We ran DFT-PBEsol on VHfAgO5 (space group No. 15) (remark: without LO-TO splitting) and found that its ω_max(Γ) is 912 cm⁻¹.
We ran r²SCAN + spin-orbit coupling on conduction-band electrons in MgSr2Ge2O7 melilite and found that its thermoelectric power (TEP) at 900 K with doping of 1e+18 per cubic centimetre is -528 μV/K, its thermoelectric power (TEP) at 900 K with doping of 1e+19 per cubic centimetre is -332 μV/K and its thermoelectric power (TEP) at 900 K with doping of 1e+20 per cubic centimetre is -152 μV/K.
When In3AuCa2 (space group No. 25) is calculated with DFT-r2SCAN, the theoretical VBM–CBM gap is 0.00 eV.
We ran DFT-r2SCAN on Ba3NaSi23 silicon clathrate and found that its barium 5p occupation number per atom is 6.0, its centre of gravity of the occupied Ba 5p states with respect to the Fermi energy is -14.60 eV, its silicon 3p occupation number per atom is 3.0 and its centre of gravity of the occupied Si 3p states with respect to the Fermi energy is -4.62 eV.
We ran DFT-HSE06 on α-Ca(BH4)2 (space group Fddd) and found that its electronic dielectric constant is 2.59, its refr. index is 1.61, its n_max − n_min is 0.037, its reflectance R (hν < E_g) is 0.055 and its electronic contribution to the polarizability is 8.63 Å³ per formula unit.
When a Ti2Gd2O7(111) slab (space group No. 12) (top layer O, then GdO, from the bulk band edges) is calculated with DFT-HSE06, the surface ionisation energy is 7.14 eV.
We ran r²SCAN+rVV10 with HSE06 band edges on Fd-3m Gd2Sn2O7(110) on Fm-3m HfO2(110) (remark: 4f levels left out) and found that its ΔE_v (Gd2Sn2O7 relative to HfO2) is -0.74 eV and its ΔE_c (Gd2Sn2O7 relative to HfO2) is -1.62 eV.
When UTeF (space group No. 187) is calculated with DFT-r2SCAN, the uranium 6d occupation number per atom is 1.7, the centre of gravity of the occupied U 6d states with respect to the Fermi energy is -5.00 eV, the uranium 5f occupation number per atom is 3.2, the centre of gravity of the occupied U 5f states with respect to the Fermi energy is -0.40 eV, the tellurium 5s occupation number per atom is 1.6 and the centre of gravity of the occupied Te 5s states with respect to the Fermi energy is -11.61 eV.
We ran r²SCAN+U+rVV10 on VCl2F2 (space group P2/c) and found that its size of the Cl NMR quadrupolar coupling C_Q is 18.2 MHz, its highest-frequency Cl NQR line is 9.27 MHz, its electric field gradient V_zz at F is 7.53 ×10²¹ V/m² and its η_Q(F) is 0.86.
When FeTaGe (space group No. 62) is calculated with DFT-r2SCAN (remark: without LO-TO splitting), the ω_max(Γ) is 319 cm⁻¹.
We ran HSE06+D3 on C6H10F6N2Si (space group P2/c) (at 2 GPa) and found that its first-shell C bond distance (max.) is 1.446 angstrom and its dilatation ΔV/V is -8.317 %.
When hole carriers in BiNiHo (space group No. 216) is calculated with DFT-HSE06, the thermoelectric power (TEP) at room temperature with doping of 1e+18 per cubic centimetre is 419 μV/K, the thermoelectric power (TEP) at room temperature with doping of 1e+19 per cubic centimetre is 233 μV/K, the thermoelectric power (TEP) at room temperature with doping of 1e+20 per cubic centimetre is 80 μV/K and the thermoelectric power (TEP) at room temperature with doping of 1e+21 per cubic centimetre is 20 μV/K.